Q: What does r2SCAN meta-GGA give for triclinic ScAsSSe3 (P1)?
A: The unit-cell volume is 161.6 Å³, the number of atoms in the cell is 6 and the volume per atom is 26.93 Å³.

Task: estimate the r2SCAN+SOC result for Ba2CuZn (R3m).
Answer: unit-cell volume (hexagonal axes) 455.7 Å³ and number of atoms in the cell 12

Task: estimate the HSE06 hybrid DFT result for monoclinic ZnCd3Mg2O6 (C2).
Answer: unit-cell volume (Z = 2) 408.0 Å³

Q: What does Stillinger-Weber (force field) give for wurtzite mercury(II) selenide?
A: The unit-cell volume (4 atoms) is 112.6 Å³.